crystal, space group, functional, result
CaGe2O5, #2, r2SCAN, unit cell volume (Z = 2) 181.8 Å³; volume per atom 11.36 Å³
CuSbSe, #62, vdW-DF-cx, unit cell volume 294.2 Å³; number of atoms in the cell 12; volume per atom 24.52 Å³